tetragonal La3Ga4Cl (I4/mcm), n-type carriers / r2SCAN+SOC (remark: The undoped crystal's own electrons and holes change the coefficient by 10 μV/K or more up to 10²¹ per cm³ at 300 K, up to 10²¹ at 600 K and up to 10²¹ at 900 K, and the second set's often at heavier doping and lower temperature too. Those values, of which some even have their sign reversed, hang on the overlap, and on giving electrons and holes the same relaxation time. r2SCAN can close a real gap. HSE06 gives these bands no gap) / Seebeck coefficient S at T = 600 K and doping concentration 1e+18 cm⁻³ -2 μV/K / Seebeck coefficient S at T = 600 K and doping concentration 1e+19 cm⁻³ -2 μV/K / Seebeck coefficient S at T = 600 K and doping concentration 1e+20 cm⁻³ -1 μV/K / Seebeck coefficient S at T = 600 K and doping concentration 1e+21 cm⁻³ 6 μV/K
monoclinic InSiS3 (C2/m), n-type carriers / HSE06+SOC / Seebeck coefficient S at T = 600 K and doping concentration 1e+18 cm⁻³ -622 μV/K / Seebeck coefficient S at T = 600 K and doping concentration 1e+19 cm⁻³ -425 μV/K / Seebeck coefficient S at T = 600 K and doping concentration 1e+20 cm⁻³ -239 μV/K / Seebeck coefficient S at T = 600 K and doping concentration 1e+21 cm⁻³ -113 μV/K
monoclinic rubidium tantalate (C2/m), n-type carriers / r2SCAN+SOC (remark: The electrons are so heavy that they may hop rather than move in bands, which the calculation assumes) / Seebeck coefficient S at T = 600 K and doping concentration 1e+18 cm⁻³ -706 μV/K / Seebeck coefficient S at T = 600 K and doping concentration 1e+19 cm⁻³ -507 μV/K / Seebeck coefficient S at T = 600 K and doping concentration 1e+20 cm⁻³ -308 μV/K / Seebeck coefficient S at T = 600 K and doping concentration 1e+21 cm⁻³ -101 μV/K
orthorhombic Sr2BiVO6 (Cmc2_1), hole carriers / HSE06+SOC / Seebeck coefficient S at T = 600 K and doping concentration 1e+18 cm⁻³ 748 μV/K / Seebeck coefficient S at T = 600 K and doping concentration 1e+19 cm⁻³ 550 μV/K / Seebeck coefficient S at T = 600 K and doping concentration 1e+20 cm⁻³ 350 μV/K / Seebeck coefficient S at T = 600 K and doping concentration 1e+21 cm⁻³ 146 μV/K
tetragonal Ag2GaAlTe4 (I-4), n-type carriers / r2SCAN+SOC / Seebeck coefficient S at T = 600 K and doping concentration 1e+18 cm⁻³ -378 μV/K / Seebeck coefficient S at T = 600 K and doping concentration 1e+19 cm⁻³ -217 μV/K / Seebeck coefficient S at T = 600 K and doping concentration 1e+20 cm⁻³ -124 μV/K / Seebeck coefficient S at T = 600 K and doping concentration 1e+21 cm⁻³ -57 μV/K
Zn2VN3 (Cmc21), electrons / HSE06+SOC / Seebeck coefficient S at T = 600 K and doping concentration 1e+18 cm⁻³ -559 μV/K / Seebeck coefficient S at T = 600 K and doping concentration 1e+19 cm⁻³ -362 μV/K / Seebeck coefficient S at T = 600 K and doping concentration 1e+20 cm⁻³ -178 μV/K / Seebeck coefficient S at T = 600 K and doping concentration 1e+21 cm⁻³ -60 μV/K
Hg2TeO3 (Pma2), electrons / HSE06+SOC / Seebeck coefficient S at T = 600 K and doping concentration 1e+18 cm⁻³ -595 μV/K / Seebeck coefficient S at T = 600 K and doping concentration 1e+19 cm⁻³ -397 μV/K / Seebeck coefficient S at T = 600 K and doping concentration 1e+20 cm⁻³ -208 μV/K / Seebeck coefficient S at T = 600 K and doping concentration 1e+21 cm⁻³ -76 μV/K
rhombohedral ZnAl10O16 (R3m), hole carriers / r2SCAN+SOC (remark: The holes are so heavy that they may hop rather than move in bands, which the calculation assumes) / Seebeck coefficient S at T = 600 K and doping concentration 1e+18 cm⁻³ 811 μV/K / Seebeck coefficient S at T = 600 K and doping concentration 1e+19 cm⁻³ 613 μV/K / Seebeck coefficient S at T = 600 K and doping concentration 1e+20 cm⁻³ 414 μV/K / Seebeck coefficient S at T = 600 K and doping concentration 1e+21 cm⁻³ 215 μV/K
L12 TaIr3 (Pm-3m), n-type carriers / r2SCAN+SOC (remark: The undoped crystal's own electrons and holes change the coefficient by 10 μV/K or more up to 10²¹ per cm³ at 300 K, up to 10²¹ at 600 K and up to 10²¹ at 900 K, and the second set's often at heavier doping and lower temperature too. Those values hang on the overlap, and on giving electrons and holes the same relaxation time) / Seebeck coefficient S at T = 600 K and doping concentration 1e+18 cm⁻³ -2 μV/K / Seebeck coefficient S at T = 600 K and doping concentration 1e+19 cm⁻³ -2 μV/K / Seebeck coefficient S at T = 600 K and doping concentration 1e+20 cm⁻³ -2 μV/K / Seebeck coefficient S at T = 600 K and doping concentration 1e+21 cm⁻³ -1 μV/K
orthorhombic ZnBeS2 (Pna2_1), n-type carriers / r2SCAN+SOC / Seebeck coefficient S at T = 600 K and doping concentration 1e+18 cm⁻³ -691 μV/K / Seebeck coefficient S at T = 600 K and doping concentration 1e+19 cm⁻³ -493 μV/K / Seebeck coefficient S at T = 600 K and doping concentration 1e+20 cm⁻³ -298 μV/K / Seebeck coefficient S at T = 600 K and doping concentration 1e+21 cm⁻³ -124 μV/K
GeS (P4/nmm), electrons / HSE06+SOC / Seebeck coefficient S at T = 600 K and doping concentration 1e+18 cm⁻³ -625 μV/K / Seebeck coefficient S at T = 600 K and doping concentration 1e+19 cm⁻³ -430 μV/K / Seebeck coefficient S at T = 600 K and doping concentration 1e+20 cm⁻³ -256 μV/K / Seebeck coefficient S at T = 600 K and doping concentration 1e+21 cm⁻³ -125 μV/K
monoclinic InGa2N3 (Cc), n-type carriers / r2SCAN+SOC / Seebeck coefficient S at T = 600 K and doping concentration 1e+18 cm⁻³ -317 μV/K / Seebeck coefficient S at T = 600 K and doping concentration 1e+19 cm⁻³ -142 μV/K / Seebeck coefficient S at T = 600 K and doping concentration 1e+20 cm⁻³ -45 μV/K
tetragonal Rb2HgO2 (I4/mmm), hole carriers / HSE06+SOC / Seebeck coefficient S at T = 600 K and doping concentration 1e+18 cm⁻³ 815 μV/K / Seebeck coefficient S at T = 600 K and doping concentration 1e+19 cm⁻³ 617 μV/K / Seebeck coefficient S at T = 600 K and doping concentration 1e+20 cm⁻³ 420 μV/K / Seebeck coefficient S at T = 600 K and doping concentration 1e+21 cm⁻³ 234 μV/K
orthorhombic strontium dialuminate (Pmn2_1), n-type carriers / HSE06+SOC / Seebeck coefficient S at T = 600 K and doping concentration 1e+18 cm⁻³ -474 μV/K / Seebeck coefficient S at T = 600 K and doping concentration 1e+19 cm⁻³ -280 μV/K / Seebeck coefficient S at T = 600 K and doping concentration 1e+20 cm⁻³ -111 μV/K
ZnInAlF6 (Imma), electrons / HSE06+SOC / Seebeck coefficient S at T = 600 K and doping concentration 1e+18 cm⁻³ -703 μV/K / Seebeck coefficient S at T = 600 K and doping concentration 1e+19 cm⁻³ -505 μV/K / Seebeck coefficient S at T = 600 K and doping concentration 1e+20 cm⁻³ -310 μV/K / Seebeck coefficient S at T = 600 K and doping concentration 1e+21 cm⁻³ -133 μV/K
rhombohedral Sr6CaHf(BO3)6 (R-3), n-type carriers / r2SCAN+SOC / Seebeck coefficient S at T = 600 K and doping concentration 1e+18 cm⁻³ -650 μV/K / Seebeck coefficient S at T = 600 K and doping concentration 1e+19 cm⁻³ -452 μV/K / Seebeck coefficient S at T = 600 K and doping concentration 1e+20 cm⁻³ -261 μV/K / Seebeck coefficient S at T = 600 K and doping concentration 1e+21 cm⁻³ -100 μV/K
sinoite (disilicon dinitride oxide), hole carriers / HSE06+SOC / Seebeck coefficient S at T = 600 K and doping concentration 1e+18 cm⁻³ 730 μV/K / Seebeck coefficient S at T = 600 K and doping concentration 1e+19 cm⁻³ 532 μV/K / Seebeck coefficient S at T = 600 K and doping concentration 1e+20 cm⁻³ 337 μV/K / Seebeck coefficient S at T = 600 K and doping concentration 1e+21 cm⁻³ 160 μV/K
wurtzite magnesium telluride, n-type carriers / r2SCAN+SOC / Seebeck coefficient S at T = 600 K and doping concentration 1e+18 cm⁻³ -398 μV/K / Seebeck coefficient S at T = 600 K and doping concentration 1e+19 cm⁻³ -219 μV/K / Seebeck coefficient S at T = 600 K and doping concentration 1e+20 cm⁻³ -154 μV/K / Seebeck coefficient S at T = 600 K and doping concentration 1e+21 cm⁻³ -99 μV/K
monoclinic CaP7 (P2_1/c), hole carriers / HSE06+SOC / Seebeck coefficient S at T = 600 K and doping concentration 1e+18 cm⁻³ 663 μV/K / Seebeck coefficient S at T = 600 K and doping concentration 1e+19 cm⁻³ 465 μV/K / Seebeck coefficient S at T = 600 K and doping concentration 1e+20 cm⁻³ 270 μV/K / Seebeck coefficient S at T = 600 K and doping concentration 1e+21 cm⁻³ 98 μV/K
Mg6SeS5 (C2/m), holes / HSE06+SOC / Seebeck coefficient S at T = 600 K and doping concentration 1e+18 cm⁻³ 711 μV/K / Seebeck coefficient S at T = 600 K and doping concentration 1e+19 cm⁻³ 513 μV/K / Seebeck coefficient S at T = 600 K and doping concentration 1e+20 cm⁻³ 319 μV/K / Seebeck coefficient S at T = 600 K and doping concentration 1e+21 cm⁻³ 145 μV/K
orthorhombic Ag2HgGeO4 (Fmm2), n-type carriers / r2SCAN+SOC (remark: The undoped crystal's own electrons and holes change the coefficient by 10 μV/K or more up to 10¹⁹ per cm³ at 300 K, up to 10²⁰ at 600 K and up to 10²⁰ at 900 K, and the second set's often at heavier doping and lower temperature too. Those values hang on the overlap, and on giving electrons and holes the same relaxation time. r2SCAN can close a real gap. HSE06 gives these bands a gap of 0.81 eV) / Seebeck coefficient S at T = 600 K and doping concentration 1e+18 cm⁻³ -48 μV/K / Seebeck coefficient S at T = 600 K and doping concentration 1e+19 cm⁻³ -48 μV/K / Seebeck coefficient S at T = 600 K and doping concentration 1e+20 cm⁻³ -55 μV/K
tetragonal HfTi2Pt4Sb4 (I-42m), n-type carriers / r2SCAN+SOC (remark: The undoped crystal's own electrons and holes change the coefficient by 10 μV/K or more up to 10¹⁹ per cm³ at 900 K, and the second set's often at heavier doping and lower temperature too. Those values hang on the gap, and on giving electrons and holes the same relaxation time. HSE06 gives these bands a gap of 1.36 eV) / Seebeck coefficient S at T = 600 K and doping concentration 1e+18 cm⁻³ -661 μV/K / Seebeck coefficient S at T = 600 K and doping concentration 1e+19 cm⁻³ -465 μV/K / Seebeck coefficient S at T = 600 K and doping concentration 1e+20 cm⁻³ -276 μV/K / Seebeck coefficient S at T = 600 K and doping concentration 1e+21 cm⁻³ -124 μV/K
Y2MgTe4 (C2/m), electrons / r2SCAN+SOC (remark: The undoped crystal's own electrons and holes change the coefficient by 10 μV/K or more up to 10¹⁸ per cm³ at 900 K, and the second set's often at heavier doping and lower temperature too. Those values hang on the gap, and on giving electrons and holes the same relaxation time. r2SCAN usually makes a gap too narrow. HSE06 gives these bands a gap of 1.25 eV) / Seebeck coefficient S at T = 600 K and doping concentration 1e+18 cm⁻³ -678 μV/K / Seebeck coefficient S at T = 600 K and doping concentration 1e+19 cm⁻³ -480 μV/K / Seebeck coefficient S at T = 600 K and doping concentration 1e+20 cm⁻³ -286 μV/K / Seebeck coefficient S at T = 600 K and doping concentration 1e+21 cm⁻³ -110 μV/K
Ba3Cd2Sb4 (C2/m), electrons / r2SCAN+SOC (remark: The undoped crystal's own electrons and holes change the coefficient by 10 μV/K or more up to 10²⁰ per cm³ at 300 K, up to 10²⁰ at 600 K and up to 10²⁰ at 900 K, and the second set's often at heavier doping and lower temperature too. Those values hang on the overlap, and on giving electrons and holes the same relaxation time. r2SCAN can close a real gap. HSE06 gives these bands no gap) / Seebeck coefficient S at T = 600 K and doping concentration 1e+18 cm⁻³ -9 μV/K / Seebeck coefficient S at T = 600 K and doping concentration 1e+19 cm⁻³ -11 μV/K / Seebeck coefficient S at T = 600 K and doping concentration 1e+20 cm⁻³ -26 μV/K / Seebeck coefficient S at T = 600 K and doping concentration 1e+21 cm⁻³ -21 μV/K
monoclinic Y2O3 (C2/m), holes / HSE06+SOC / Seebeck coefficient S at T = 600 K and doping concentration 1e+18 cm⁻³ 803 μV/K / Seebeck coefficient S at T = 600 K and doping concentration 1e+19 cm⁻³ 605 μV/K / Seebeck coefficient S at T = 600 K and doping concentration 1e+20 cm⁻³ 407 μV/K / Seebeck coefficient S at T = 600 K and doping concentration 1e+21 cm⁻³ 216 μV/K
monoclinic Sc4Se5S (C2/m), hole carriers / r2SCAN+SOC (remark: The undoped crystal's own electrons and holes change the coefficient by 10 μV/K or more up to 10²⁰ per cm³ at 300 K, up to 10²⁰ at 600 K and up to 10²¹ at 900 K, and the second set's often at heavier doping and lower temperature too. Those values, of which some even have their sign reversed, hang on the overlap, and on giving electrons and holes the same relaxation time. r2SCAN can close a real gap. HSE06 gives these bands a gap of 0.40 eV) / Seebeck coefficient S at T = 600 K and doping concentration 1e+18 cm⁻³ -25 μV/K / Seebeck coefficient S at T = 600 K and doping concentration 1e+19 cm⁻³ -19 μV/K / Seebeck coefficient S at T = 600 K and doping concentration 1e+20 cm⁻³ 37 μV/K / Seebeck coefficient S at T = 600 K and doping concentration 1e+21 cm⁻³ 71 μV/K
orthorhombic Ca3Sn2O7 (Cmc2_1), n-type carriers / HSE06+SOC / Seebeck coefficient S at T = 600 K and doping concentration 1e+18 cm⁻³ -476 μV/K / Seebeck coefficient S at T = 600 K and doping concentration 1e+19 cm⁻³ -281 μV/K / Seebeck coefficient S at T = 600 K and doping concentration 1e+20 cm⁻³ -112 μV/K
double perovskite Ba2YSbO6 (Fm-3m), hole carriers / r2SCAN+SOC / Seebeck coefficient S at T = 600 K and doping concentration 1e+18 cm⁻³ 816 μV/K / Seebeck coefficient S at T = 600 K and doping concentration 1e+19 cm⁻³ 618 μV/K / Seebeck coefficient S at T = 600 K and doping concentration 1e+20 cm⁻³ 419 μV/K / Seebeck coefficient S at T = 600 K and doping concentration 1e+21 cm⁻³ 222 μV/K
monoclinic Rb2SrP2O7 (C2/c), n-type carriers / HSE06+SOC / Seebeck coefficient S at T = 600 K and doping concentration 1e+18 cm⁻³ -490 μV/K / Seebeck coefficient S at T = 600 K and doping concentration 1e+19 cm⁻³ -295 μV/K / Seebeck coefficient S at T = 600 K and doping concentration 1e+20 cm⁻³ -121 μV/K
monoclinic C12H8FeN10 (C2/m), n-type carriers / r2SCAN+SOC (remark: The undoped crystal's own electrons and holes change the coefficient by 10 μV/K or more up to 10¹⁸ per cm³ at 900 K, and the second set's often at heavier doping and lower temperature too. Those values hang on the gap, and on giving electrons and holes the same relaxation time. r2SCAN usually makes a gap too narrow. HSE06 gives these bands a gap of 2.90 eV; The electrons are so heavy that they may hop rather than move in bands, which the calculation assumes) / Seebeck coefficient S at T = 600 K and doping concentration 1e+18 cm⁻³ -745 μV/K / Seebeck coefficient S at T = 600 K and doping concentration 1e+19 cm⁻³ -547 μV/K / Seebeck coefficient S at T = 600 K and doping concentration 1e+20 cm⁻³ -348 μV/K / Seebeck coefficient S at T = 600 K and doping concentration 1e+21 cm⁻³ -143 μV/K
hexagonal HoCuPb (P6_3mc), hole carriers / hybrid DFT (HSE06) / Seebeck coefficient S at T = 600 K and doping concentration 1e+18 cm⁻³ -19 μV/K / Seebeck coefficient S at T = 600 K and doping concentration 1e+19 cm⁻³ -19 μV/K / Seebeck coefficient S at T = 600 K and doping concentration 1e+20 cm⁻³ -19 μV/K / Seebeck coefficient S at T = 600 K and doping concentration 1e+21 cm⁻³ 4 μV/K
tetragonal Zr2Pd2InSb (I-42d), n-type carriers / HSE06+SOC / Seebeck coefficient S at T = 600 K and doping concentration 1e+18 cm⁻³ -560 μV/K / Seebeck coefficient S at T = 600 K and doping concentration 1e+19 cm⁻³ -428 μV/K / Seebeck coefficient S at T = 600 K and doping concentration 1e+20 cm⁻³ -235 μV/K / Seebeck coefficient S at T = 600 K and doping concentration 1e+21 cm⁻³ -76 μV/K